Simulation summary

tetragonal Ga$_{2}$NiRh$_{3}$ (110) (space group P4/mmm), film 6.3 angstroms in thickness by PBEsol+DMFT -> Sommerfeld parameter γ 26.946 mJ/(mol K²)
Ba2Sc2O5 (space group Pbam) by r2SCAN -> lattice vibrational entropy at 50 K 17.1 J/(mol K), lattice vibrational entropy at 100 K 59.4 J/(mol K), lattice vibrational entropy at 200 K 145.8 J/(mol K), lattice vibrational entropy at 298 K 214.2 J/(mol K), lattice vibrational entropy at 600 K 355.5 J/(mol K), lattice vibrational entropy at 1000 K 467.1 J/(mol K)
hexagonal SnHfAs$_{2}$ (space group P$\bar{6}$m2) by r2SCAN -> energy above the convex hull 88 meV atom⁻¹, atomization energy per atom 4.38 eV per atom, density of states at the Fermi energy 0.17 per eV per atom, bare Sommerfeld coefficient 1.56 mJ/(mol K²), calculated density 8.03 g cm⁻³, formation enthalpy with spin-orbit coupling -0.540 eV per atom
W3Mo4 (space group Fmm2), -1.6% uniaxial strain along [001] by PBEsol+DMFT -> Sommerfeld parameter γ 9.583 mJ/(mol K²)
MgIr2Zn3Si2 (space group P3m1) by r2SCAN -> energy above the convex hull 0.0 meV atom⁻¹, atomization energy per atom 4.23 eV per atom, density of states at the Fermi energy 0.16 per eV per atom, bare Sommerfeld coefficient 3.04 mJ/(mol K²), calculated density 9.11 g cm⁻³, formation enthalpy with spin-orbit coupling -0.500 eV per atom
tetragonal ZnAg$_{2}$Pd$_{5}$ (space group I4/mmm) by r2SCAN -> energy above the convex hull 53 meV atom⁻¹, atomization energy per atom 3.63 eV per atom, density of states at the Fermi energy 0.62 per eV per atom, bare Sommerfeld coefficient 11.76 mJ/(mol K²), calculated density 11.06 g cm⁻³
cubic InZnLaSr (space group F$\bar{4}$3m) by r2SCAN -> energy above the convex hull 59 meV atom⁻¹, atomization energy per atom 2.82 eV per atom, density of states at the Fermi energy 0.44 per eV per atom, bare Sommerfeld coefficient 4.16 mJ/(mol K²), calculated density 5.58 g cm⁻³
tetragonal Ga$_{4}$InPd$_{3}$La$_{2}$ (space group P$\bar{4}$m2) by r2SCAN -> energy above the convex hull 25 meV atom⁻¹, atomization energy per atom 4.20 eV per atom, density of states at the Fermi energy 0.51 per eV per atom, bare Sommerfeld coefficient 12.1 mJ/(mol K²), calculated density 8.05 g cm⁻³
tetragonal AuPtMg$_{2}$Sb$_{2}$ (space group P$\bar{4}$m2) by PBEsol -> average linear thermal expansion coefficient at 300 K 12.09 ppm/°C, mean Gruneisen parameter ⟨γ⟩ (300 K) 1.800, C$_{P}$(T = 300 K) 146.28 J/(mol K), entropy at 298.15 K 223.26 J/(mol K)
VS (space group Pnma) by PBEsol+DMFT -> Sommerfeld parameter γ 7.630 mJ/(mol K²)
trigonal Pd$_{2}$ZnSe$_{3}$ (space group P$\bar{3}$m1) by r2SCAN -> energy above the convex hull 173 meV atom⁻¹, atomization energy per atom 3.25 eV per atom, density of states at the Fermi energy 0.11 per eV per atom, bare Sommerfeld coefficient 1.62 mJ/(mol K²), calculated density 7.31 g cm⁻³
TiS (space group P-6m2), at 16 GPa by PBEsol+DMFT -> Sommerfeld parameter γ 0.758 mJ/(mol K²)
rhombohedral lanthanum lutetium oxide (LaLuO3) (space group R$\bar{3}$) by r2SCAN -> lattice vibrational entropy at 50 K 12.0 J/(mol K), lattice vibrational entropy at 100 K 37.5 J/(mol K), lattice vibrational entropy at 200 K 86.5 J/(mol K), lattice vibrational entropy at 298 K 125.5 J/(mol K), lattice vibrational entropy at 600 K 204.5 J/(mol K), lattice vibrational entropy at 1000 K 266.5 J/(mol K)
tetragonal MoVNb (space group I4mm) by r2SCAN -> energy above the convex hull 51 meV atom⁻¹, atomization energy per atom 5.64 eV per atom, density of states at the Fermi energy 1.00 per eV per atom, bare Sommerfeld coefficient 7.08 mJ/(mol K²), calculated density 8.53 g cm⁻³
monoclinic TcMgCa$_{2}$O$_{6}$ (space group P2$_{1}$/c) by r2SCAN -> energy above the convex hull 0.0 meV atom⁻¹, atomization energy per atom 5.52 eV per atom, density of states at the Fermi energy 0.16 per eV per atom, bare Sommerfeld coefficient 3.8 mJ/(mol K²), calculated density 4.35 g cm⁻³
tetragonal Cu$_{4}$La$_{3}$P$_{4}$F$_{2}$ (space group I4/mmm) by r2SCAN -> energy above the convex hull 5 meV atom⁻¹, atomization energy per atom 4.96 eV per atom, density of states at the Fermi energy 0.18 per eV per atom, bare Sommerfeld coefficient 5.3 mJ/(mol K²), calculated density 6.36 g cm⁻³
trigonal AlInSb$_{2}$ (space group P3m1) by PET-OMAD-S (machine-learned potential) -> entropy at 298.15 K 157.36 J/(mol K)
cubic GaMnCrNb (space group F$\bar{4}$3m) by r2SCAN -> energy above the convex hull 126 meV atom⁻¹, atomization energy per atom 4.12 eV per atom, density of states at the Fermi energy 0.02 per eV per atom, bare Sommerfeld coefficient 0.24 mJ/(mol K²), calculated density 8.11 g cm⁻³
Ti2Ru2C3 (space group C2/m) by PBEsol+DMFT -> Sommerfeld parameter γ 12.131 mJ/(mol K²)
Y2Au4Zn3 (space group Cmce) by r2SCAN -> energy above the convex hull 34 meV atom⁻¹, atomization energy per atom 3.56 eV per atom, density of states at the Fermi energy 0.46 per eV per atom, bare Sommerfeld coefficient 9.81 mJ/(mol K²), calculated density 11.28 g cm⁻³, formation enthalpy with spin-orbit coupling -0.654 eV per atom
B33 PtZr by r2SCAN -> energy above the convex hull 0.0 meV atom⁻¹, atomization energy per atom 6.89 eV per atom, density of states at the Fermi energy 0.38 per eV per atom, bare Sommerfeld coefficient 1.78 mJ/(mol K²), calculated density 12.42 g cm⁻³, formation enthalpy with spin-orbit coupling -1.199 eV per atom; vs lab value: formation enthalpy = -190 kJ/mol, or -0.99 eV/atom
hexagonal Al$_{12}$Ru$_{4}$Ce$_{3}$ (space group P6$_{3}$/mmc) by r2SCAN -> energy above the convex hull 0.0 meV atom⁻¹, atomization energy per atom 4.91 eV per atom, density of states at the Fermi energy 0.43 per eV per atom, bare Sommerfeld coefficient 19.2 mJ/(mol K²), calculated density 5.89 g cm⁻³
orthorhombic PuPdKSe$_{3}$ (space group Cmcm) by r2SCAN+rVV10 -> energy above the convex hull 75 meV atom⁻¹, atomization energy per atom 4.14 eV per atom, density of states at the Fermi energy 0.42 per eV per atom, bare Sommerfeld coefficient 5.88 mJ/(mol K²), calculated density 6.72 g cm⁻³, formation enthalpy with spin-orbit coupling -1.278 eV per atom
trigonal ZrHfCCl$_{2}$ (space group P3m1) by r2SCAN+rVV10 -> energy above the convex hull 0.0 meV atom⁻¹, atomization energy per atom 6.36 eV per atom, density of states at the Fermi energy 0.26 per eV per atom, bare Sommerfeld coefficient 3.00 mJ/(mol K²), calculated density 6.50 g cm⁻³, formation enthalpy with spin-orbit coupling -1.760 eV per atom